Hg2CdSe3 (Cc) by r²SCAN+rVV10 => volume 28.8 Å^3/atom
Ca2Pt3NiGe4 (No. 115), neutral Ge vacancy (V_Ge) (site 2 of 3), 30-atom cell, from the pure elements by r²SCAN+rVV10 (remark: doubtful) => formation energy 1.15 eV
CaMg13 (No. 226) by r2SCAN => E_form 0.03 eV/atom
MoP2O7 (No. 205) by r²SCAN+U shifted to the HSE06 gap => linear absorption coefficient (direct transitions, 589 nm) 4.1 per μm, ideal PCE at 0.5 μm absorber thickness (direct transitions only) 20.7 %
Mg3TeO6 (No. 148), F substitutional on O (F_O), site 18f at 0.03 0.2 0.4 by r²SCAN with HSE06 band edges (remark: further charges may be stable) => free-to-bound emission linewidth at 300 K (hole capture in charge state -1) 0.75 eV
Sc3FeIn3Ge2 (No. 189), (10-10) face, 18.3 Å film by PBEsol => surface energy 1.19 J/m²
Ca11Al14O32 (No. 5), Cl substitutional on O (Cl_O), site 4c at 0.22 0.3 0.63, in the growth that favours it most by r²SCAN with HSE06 band edges (remark: further charges may be stable) => E_f(q = +1, EF = E_VBM) -2.37 eV, E_f(q = 0, EF = E_VBM) 1.77 eV, E_f(q = -1, EF = E_VBM) 5.84 eV
Ca2Fe2TaN5 (No. 14) by r2SCAN => largest atom-resolved magnetic moment 2.61 Bohr magnetons, magnetic polarization J 0.00 T
Sr2Ti2SbAsOF2 (I4mm) by r2SCAN => volume 18.7 Å^3/atom
TiMn2Co (No. 216) by r²SCAN + spin-orbit coupling => orbital contribution to the Ti magnetic moment with spins oriented along the a axis -0.005 Bohr magnetons, orbital contribution to the Co magnetic moment with spins oriented along the a axis 0.041 Bohr magnetons
CdP2O6 (P212121) by r2SCAN => Cd 4d orbital occupancy per atom 10, occupied Cd 4d band centre relative to the VBM -5.53 eV, P 3p orbital occupancy per atom 1.1, occupied P 3p band centre relative to the VBM -5.67 eV, O 2p orbital occupancy per atom 5.1, occupied O 2p band centre relative to the VBM -2.83 eV
CsMgAgSe2 (No. 67) by PBEsol (remark: doubtful) => electron band mass 0.39 m0
PtCu2Au6 (No. 12) by r2SCAN => platinum 5d density of states at the Fermi energy per eV per platinum atom 0.43, copper 3d density of states at the Fermi energy per eV per copper atom 0.11, gold 5d density of states at the Fermi energy per eV per gold atom 0.098
TeSe2 (No. 14) by r²SCAN+rVV10 => Te 5s orbital occupancy per atom 1.9, occupied Te 5s band centre relative to the VBM -11.03 eV, Te 5p orbital occupancy per atom 3.8, occupied Te 5p band centre relative to the VBM -2.95 eV, Se 4p orbital occupancy per atom 4.2, occupied Se 4p band centre relative to the VBM -3.44 eV
Bi2Se3 (No. 11) by HSE06 + spin-orbit coupling => relaxation-time-normalized electrical conductivity of the undoped crystal at 600 K 0.018 ×10¹⁸ per Ω m s, relaxation-time-normalized electrical conductivity of the undoped crystal at 900 K 0.23 ×10¹⁸ per Ω m s
Pt7Cu (Fm-3m) by r2SCAN => electron–phonon mass-enhancement parameter λ 0.46, partial λ of the lowest three phonon branches relative to λ_tot 26 %, superconducting transition temperature 0.55 K, Tc (anisotropic) 0.77 K, superconducting transition temperature from the McMillan formula 0.62 K, Allen-Dynes superconducting critical temperature 0.63 K